TiSn3O8 (space group #71), element: Ti | PBEsol, harmonic | ratio of the lowest phonon gap's upper edge to its lower (1 if there is no gap) by PBEsol: 1 | zero-point energy by PBEsol: 68.5 meV per atom | vibrational entropy at 298 K by PBEsol: 218 J/(mol K) | mean frequency of Ti's vibrations by PBEsol: 280 cm⁻¹ | mean force constant of Ti by PBEsol: 265 N/m | root-mean-square displacement of Ti along one axis at 0 K by PBEsol: 0.04 Å
TaV3Al12 (space group #136) | PBEsol, harmonic | ratio of the lowest phonon gap's upper edge to its lower (1 if there is no gap) by PBEsol: 1 | zero-point energy by PBEsol: 50.0 meV per atom | vibrational entropy at 298 K by PBEsol: 346 J/(mol K)